Computed values

Task: estimate the r2SCAN+rVV10 result for Al$_3$Cu$_2$FeTe$_8$Zn in Cmm2.
Answer: volume of the conventional unit cell 1698 Å³, number of formula units Z 4 and volume per atom 28.30 Å³

Q: What does DFT (r2SCAN) give for the calcium nickel silicide CaNi$_4$Si$_2$ in I4/mcm?
A: The volume of the conventional unit cell (Z = 4) is 373.3 Å³.

Task: estimate the DFT (r2SCAN) result for La7Os4C9 in C2/m.
Answer: volume of the conventional unit cell 732.0 Å³ and number of formula units Z 2

Task: estimate the vdW-DF2 result for monoclinic nickel diphosphide.
Answer: volume of the conventional unit cell 198.8 Å³, number of atoms in the cell 12 and volume per atom 16.57 Å³

Q: What does DFT (PBE) give for the scandium gallium oxide ScGaO$_3$ in R3c?
A: The volume of the conventional unit cell (hexagonal axes, 30 atoms) is 331.2 Å³ and the volume per atom is 11.04 Å³.

Q: What does DFT (PBE) give for Na2Cu2TeO6 in C2/m?
A: The volume of the conventional unit cell is 286.0 Å³ and the number of formula units Z is 2.

Task: estimate the MACE-MPA-0 (machine-learned potential) result for the Ta-Co-Al compound TaCoAl in Cmmm.
Answer: volume of the conventional unit cell (12 atoms) 171.3 Å³

Task: estimate the DFT (PBEsol) result for Cu2CoAl4 in P4/mmm.
Answer: volume of the conventional unit cell (7 atoms) 94.76 Å³

Task: estimate the r2SCAN+rVV10 result for AlC$_4$NSi$_4$ in Pmc2$_1$.
Answer: volume of the conventional unit cell 413.2 Å³ and number of atoms in the cell 40

Q: What does DFT (r2SCAN) give for the cobalt tin fluoride CoSnF$_6$ in R$\bar{3}$?
A: The volume of the conventional unit cell (hexagonal axes) is 320.0 Å³, the number of formula units Z is 3 and the volume per atom is 13.33 Å³.

Q: What does DFT (PBEsol) give for GePdPtSi in Pmc2$_1$?
A: The volume of the conventional unit cell is 123.0 Å³ and the number of atoms in the cell is 8.

Q: What does DFT (PBEsol) give for the tin platinum telluride SnPtTe$_4$ in Imma?
A: The volume of the conventional unit cell is 727.2 Å³ and the number of atoms in the cell is 24.